Computed values

Crystal  Space group  System  Functional  Remark  Result  experiment
NaLi3(SO4)2  #166  -  HSE06  -  calculated band-gap energy 7.69 eV  -
Gd3Pt4Se  #123  -  r²SCAN  -  bulk elastic modulus 115 GPa  -
SnSi3  #42  -  optB88-vdW  -  average volume per atom 25.2 Å³/atom  -
tetragonal lanthanum oxide fluoride  -  -  HSE06  -  calculated min. direct gap 6.49 eV; mass density 5.98 g/cm^3; energy relative to the most stable decomposition products -61 meV atom⁻¹  LaOF (phase not stated): density = 6.02 g/cm³
Ba2PdUO6  I4/m  -  DD-r2SCANH with spin-orbit coupling  -  calculated band-gap energy 2.69 eV  -
CsBaBi  #62  temperature: 300  r2SCAN+rVV10  -  4ph scattering rate Γ_4ph normalised by the total rate for heat-carrying modes at 300 K (BTE with r2SCAN force constants) 15 %; κ-weighted median phonon MFP (r2SCAN, BTE, 300 K) 17.0 nm  -
HfSnSe2Te2  #6  ultrathin sheet, thickness of 2 layers  r2SCAN+D3(BJ)  -  cleavage energy Ecl 0.30 J/m2  -
Mg4Co2GeO8  #139  -  r2SCAN+U  -  average volume per atom 10.0 Å³/atom  -
VCr  #221  -  SCAN  doubtful  enthalpy of mixing ΔH_mix with respect to pure Im-3m vanadium and Im-3m chromium -81.58 meV atom⁻¹  -
NaRh6Zn4Sn  I4/mmm  -  r²SCAN  -  mass density 9.98 g/cm^3; cohesive energy 3.93 eV atom⁻¹; N(EF) 0.453 per eV per atom  -
Al2BAs3  #119  (110) plane strained biaxially by -1%  PBEsol  -  calculated band-gap energy 0.59 eV  -
BaIr2P2  #129  -  r²SCAN  -  net magnetic moment μ 0.00 μ_B/atom  -
Ba3In2WO9  #164  -  HSE06  -  ΔEf -2.38 eV atom⁻¹  -
NaLaCrRuO6  #4  -  r2SCAN+U  -  calculated min. direct gap 1.10 eV  -
TlSb  Fm-3m  -  PBE  -  mass density 8.74 g/cm^3; energy relative to the most stable decomposition products 208 meV atom⁻¹; cohesive energy 2.15 eV atom⁻¹; N(EF) 0.70 per eV per atom  -
Ca2Fe2O5  Pmc21  -  r2SCAN+U  -  mass density 3.97 g/cm^3  Ca2Fe2O5 (Pnma): density = 4.02 g/cm³ (single crystal, X-ray density, X-ray diffraction)
AlBO3  P21/c  -  r²SCAN  -  ΔEf -2.92 eV atom⁻¹  -
Ta3TiC4  #65  -  PBE  -  average volume per atom 11.0 Å³/atom  -
TaSiC2  #156  Si_i^×, 36-atom supercell, referenced to the pure elements  PBEsol  -  defect formation enthalpy ΔHf 0.23 eV  -
AuGa2  #225  in the unit cell of PtGa2  RPBE  -  density of states N(E) averaged over approximately EF ± 0.2 eV 0.301 states/eV per atom; Fermi velocity averaged over the Fermi surface 11.23 10⁵ m/s; Hill-averaged shear modulus GH 16.65 GPa; Young's modulus (Voigt–Reuss–Hill average) 47.47 GPa; elastic stiffness constant C11 118.9 GPa; elastic stiffness constant C12 99.07 GPa  -
Li2CaPbO4  I-42m  on the lattice of Li2CaGeO4  PBEsol  -  average distance from each atom to its closest neighbor 1.946 angstrom; average distance from the Pb site to its 4 nearest neighbors 2.047 angstrom  -
rock-salt barium monoselenide  -  uniaxial strain ε = -3% along [111]  rev-vdW-DF2  -  calculated lowest direct band-gap energy E_dir 2.227 eV  unstrained BaSe (NaCl structure, Fm-3m): smallest direct gap = 3.66 eV (2 K, at X)
GeSi2  #119  -  Tersoff (force field)  -  lowest q = 0 optical phonon frequency ν_opt (minus sign if imaginary) 149.9 cm^-1  -
CaEuN  R3m  -  r2SCAN+rVV10  -  ΔEf -0.94 eV atom⁻¹  -